Calculated properties

[r²SCAN+rVV10] orthorhombic Pb4Bi5Te5 (No. 44): net magnetic moment = 0.00 μB/formula unit